DFT results

Task: estimate the r2SCAN+rVV10 result for Tl₃ErSc₂Se₆ (space group #12).
Answer: energy separation between the two highest valence bands 0.96 eV

Q: What does r2SCAN+rVV10 give for Cu2InGaTe4 (space group I-4)?
A: The energy separation between the two highest valence bands is 0.00 eV.

Q: What does r2SCAN give for Na₂Zn₃F₈ (space group #12)?
A: The energy separation between the two highest valence bands is 0.10 eV.

Q: What does r2SCAN give for Ba₂Ca(PO₄)₂ (space group #12)?
A: The energy separation between the two highest valence bands is 0.07 eV.